Calculations on CaYH4 (P4/mmm) (reaction: release_H2) with the RPA on a reaction (on r2SCAN's orbitals) yield an energy required to liberate one H2 molecule at the RPA level of 1.63 eV per molecule.